Calculations on the NiAl(110)/single-layer PdS2 contact with r2SCAN+rVV10 (remark: the sheet didn't stay whole) yield an unrelaxed work of adhesion of 1.88 J m⁻², an equilibrium interlayer distance d_eq of 2.03 Å, a work function Φ of the contact of 4.87 eV and a vacuum level with the sheet relative to that without it of 0.532 eV.
With r2SCAN+rVV10, we obtain for the Cu(111)/single-layer InSe contact an unrelaxed work of adhesion of 0.865 J m⁻², an equilibrium interlayer distance d_eq of 2.30 Å, a work function Φ of the contact of 4.71 eV and a vacuum level with the sheet relative to that without it of -0.307 eV.